DFT results

crystal & space group & theory & DOS within ~0.2 eV of EF [states/eV per atom] \\
\hline
Sc4Sb3Se & Cmmm & WC & 0.330 \\